DFT results

* MoO₈P₂ (space group C2/m): r²SCAN+rVV10 volume of the conventional unit cell (Z = 4) 527.1 Å³, volume per atom 11.98 Å³
* PtSn₂NbS₈ (space group P2/m): rev-vdW-DF2 volume of the conventional unit cell (12 atoms) 259.2 Å³
* BiAg₃Se₄ (space group C2/m): SevenNet-0 (machine-learned potential) volume of the conventional unit cell 383.0 Å³, number of formula units Z 2
* AlBN₂ (space group P3̄m1): PBE+D3(BJ) volume of the conventional unit cell 97.90 Å³, number of atoms in the cell 8, volume per atom 12.24 Å³